We ran PBE on monoclinic Er4MnS7 (Cm) and found that its conventional cell volume is 515.5 Å³ and its number of formula units Z is 2.
We ran PET-MAD-S 1.6 (machine-learned potential) on hexagonal NW (P63mc) and found that its volume of the unit cell (Z = 8) is 161.4 Å³.
When rhombohedral Ca3InNi8 (R3m) is calculated with PET-OMat-S (machine-learned potential), the conventional cell volume (hexagonal axes) is 538.2 Å³ and the number of formula units Z is 3.
We ran r²SCAN+D3(BJ) on orthorhombic O4SiTi (Cmmm) and found that its cell volume V (Z = 2) is 108.2 Å³.
When rock-salt AgBr is calculated with PBEsol, the unit cell volume is 182.9 Å³, the number of formula units Z is 4 and the volume per atom is 22.86 Å³.
When Mg2GeO4 (Fd-3m) is calculated with r²SCAN+U, the conventional cell volume is 561.1 Å³ and the number of atoms in the cell is 56.
When trigonal Ge3NiPt2Ti3 (P3m1) is calculated with PET-OMat-S+D3(BJ) (machine-learned potential), the cell volume (Z = 1) is 148.2 Å³.
We ran PBE+D3(BJ) on Se (P3121) and found that its unit cell volume is 73.35 Å³, its number of atoms in the cell is 3 and its volume per atom is 24.45 Å³.
We ran LDA on cubic MoNb (Pm-3m) and found that its unit cell volume (Z = 1) is 32.12 Å³.
We ran PBEsol on NiCu (Pmmn) and found that its volume of the conventional unit cell (Z = 2) is 43.14 Å³ and its volume per atom is 10.79 Å³.
When cubic GeSb3Zr4 (Pm-3m) is calculated with r2SCAN, the conventional cell volume is 191.4 Å³, the number of atoms in the cell is 8 and the volume per atom is 23.92 Å³.
We ran MS2 on Ca3Cr2Si3O12 (Ia-3d) and found that its cell volume V (160 atoms) is 1728 Å³.
We ran r2SCAN on tetragonal CuFeO2 (I-42d) and found that its unit-cell volume (Z = 4) is 185.0 Å³.
When AcAgTeO6 (P312) is calculated with LAK, the unit cell volume (Z = 1) is 138.5 Å³.
We ran HSE06 on triclinic DyPSe4 (P-1) and found that its cell volume V (Z = 2) is 373.1 Å³ and its volume per atom is 31.09 Å³.
When orthorhombic CNbW2 (Cmcm) is calculated with vdW-DF3-opt1, the volume of the conventional unit cell is 213.2 Å³ and the number of formula units Z is 4.
We ran PET-OMAD-S (machine-learned potential) on trigonal HfMo2N6Nb3 (P3m1) and found that its conventional cell volume is 124.3 Å³ and its number of formula units Z is 1.
When rhombohedral MgNb2O6 (R3) is calculated with r2SCAN, the conventional cell volume (hexagonal axes) is 329.9 Å³ and the number of atoms in the cell is 27.
When ScBe12 (I4/mmm) is calculated with r2SCAN, the unit-cell volume is 234.5 Å³, the number of atoms in the cell is 26 and the volume per atom is 9.020 Å³.
We ran r2SCAN on tetragonal AlGa3N4 (I-42m) and found that its volume of the unit cell is 178.1 Å³ and its number of formula units Z is 2.
We ran rev-vdW-DF2 on rhombohedral Hf2S3 (R-3m) and found that its cell volume (hexagonal axes) is 293.8 Å³ and its number of formula units Z is 3.
When orthorhombic BaO3V (Cmmm) is calculated with r2SCAN, the volume of the conventional unit cell is 120.7 Å³ and the number of atoms in the cell is 10.
When rhombohedral MoO11TaVW (R3m) is calculated with LDA, the unit cell volume (hexagonal axes) is 637.8 Å³ and the number of formula units Z is 3.
When VOCl2 (C2/c) is calculated with r²SCAN+rVV10, the unit cell volume (Z = 4) is 297.0 Å³.